Ta6VRu5 [No. 65] | r2SCAN (remark: metallic, and in good metals electrons carry most of the heat) | bulk over shear modulus 3.08 | longitudinal sound speed 5.06 km/s | transverse sound speed 2.41 km/s | mean sound speed 2.71 km/s | Debye temperature 322 K | minimum lattice thermal conductivity 0.88 W/(m K)
BaVTeO6 [No. 163] | HSE06 | sizes of the largest moments within atomic spheres (V) 0.80 μB
CH5ClNO3PZn [P21/c] | r²SCAN+rVV10 | rms displacement at 298 K (Cl, a) 0.167 Å | rms displacement at 298 K (Cl, b) 0.142 Å | rms displacement at 298 K (Cl, c) 0.131 Å
BaBi4Si3O13 [No. 173], temperature: 300 | Boltzmann equation in PET-MAD, on a structure that the potential relaxed and DFT didn't | mean width of the phonons, as a share of their frequency, at 300 K by the Boltzmann equation in a learned potential 12.32 %
Sc2ZrTiCu8 [I4/mmm] | r2SCAN (remark: without LO-TO splitting) | highest zone-center phonon 281 cm⁻¹
LiCrGe2O6 [No. 15] | r²SCAN + SOC | orbital moments (spins along b, Cr) -0.028 μB
amorphous Zr0.6Si0.4O2 on GaN | r²SCAN with hybrid band edges (remark: a learned potential made the glass; this method failed a lab check: barrier for electrons) | electron barrier 2.08 eV
UWB4 [No. 65], biaxially strained by +3% in the (001) plane | PET-OMat-S (machine-learned potential) | energy relative to the unstrained cell 22.01 meV/atom | mean in-plane stress, positive in tension 9.761 GPa